DFT results

Calculations on the 2D heterostructure GaTe/PbI2 with r2SCAN+rVV10 with HSE06 band edges (remark: this method failed a lab check: barrier for holes) yield a valence band offset (bottom layer relative to the top layer) of -1.159 eV. With r2SCAN+rVV10 with HSE06 band edges, we obtain for HfSe3 on PbI2 (remark: this method failed a lab check: barrier for holes) a valence band offset (bottom layer relative to the top layer) of -1.107 eV. Calculations on the 2D heterostructure HfS2/W0.25Mo0.75Se2 with r2SCAN+rVV10 with HSE06 band edges (remark: this method failed a lab check: barrier for holes) yield a valence band offset (bottom layer relative to the top layer) of 1.309 eV.